Calculated properties

SnAg2STe2 in #156 by PBEsol => lowest zone-center optical phonon frequency (negative if imaginary) 32.47 cm-1
RbCu3Se2 in P-3m1 by PET-OMAD-S (machine-learned potential) => lowest zone-center optical phonon frequency (negative if imaginary) 50.28 cm-1, mean phonon thermal conductivity κph at a temperature of 300 K 0.900 W m-1 K-1, lattice thermal conductivity perpendicular to the c axis at 300 K 1.032 W m-1 K-1, lattice thermal conductivity κL along c at 300 K 0.635 W m-1 K-1, direction-averaged lattice contribution to the thermal conductivity at 300 K with every element isotopically pure 0.902 W m-1 K-1
Ga4N3As in #156, uniaxially strained by -1.5% along [1-100] by PET-MAD-S 1.6 (machine-learned potential) => lowest zone-center optical phonon frequency (negative if imaginary) 65.38 cm-1
Ga5PSb4 in R3m by PBEsol => lowest zone-center optical phonon frequency (negative if imaginary) 33.87 cm-1
SiO2 in I-42d by PBEsol => lowest zone-center optical phonon frequency (negative if imaginary) 130.8 cm-1, mean phonon thermal conductivity κph at a temperature of 300 K 10.62 W m-1 K-1, lattice thermal conductivity perpendicular to the c axis at 300 K 10.98 W m-1 K-1, lattice thermal conductivity κL along c at 300 K 9.904 W m-1 K-1, direction-averaged lattice contribution to the thermal conductivity at 300 K with every element isotopically pure 10.64 W m-1 K-1 [experiment: SiO2 (amorphous, fused silica): thermal conductivity 1.34 W/(m K) (298 K); SiO2 (low quartz, P3121): thermal conductivity 6.5 W/(m K) (single crystal, in the basal plane, 298 K); SiO2 (quartz, P3121): thermal conductivity 11.1 W/(m K) (single crystal, along c, 311 K, high vacuum apparatus)]
CsCaLaCl6 in P312 by PBEsol => lowest zone-center optical phonon frequency (negative if imaginary) 29.66 cm-1, average ε∞ 2.535, directionally averaged long-wavelength refractive index 1.592, birefringence Δn (ne − no) -0.067
Li2GeTe3 in #44 by HSE06 => lowest zone-center optical phonon frequency (negative if imaginary) 30.88 cm-1
Zn4MgSe4Te in #44 by r2SCAN => lowest zone-center optical phonon frequency (negative if imaginary) 42.21 cm-1, mean phonon thermal conductivity κph at a temperature of 300 K 9.708 W m-1 K-1, direction-averaged lattice contribution to the thermal conductivity at 300 K with every element isotopically pure 10.15 W m-1 K-1
VTi3CN3 in #25 by SevenNet-l3i5 (machine-learned potential) => lowest zone-center optical phonon frequency (negative if imaginary) 145.8 cm-1
IrSr2H5 in #107 by PBEsol => lowest zone-center optical phonon frequency (negative if imaginary) 113.3 cm-1
PbGe6Si in P3m1 by PET-MAD-S 1.6 (machine-learned potential) (remark: metallic, and in good metals electrons carry most of the heat; the lattice part leaves out scattering by electrons, so may be too high) => lowest zone-center optical phonon frequency (negative if imaginary) 32.77 cm-1, mean phonon thermal conductivity κph at a temperature of 300 K 13.08 W m-1 K-1, lattice thermal conductivity perpendicular to the c axis at 300 K 16.61 W m-1 K-1, lattice thermal conductivity κL along c at 300 K 6.013 W m-1 K-1, direction-averaged lattice contribution to the thermal conductivity at 300 K with every element isotopically pure 14.24 W m-1 K-1
B2 PdAl in Pm-3m, +1.12% shear strain between [110] and [001] by AM05 => lowest zone-center optical phonon frequency (negative if imaginary) 236.9 cm-1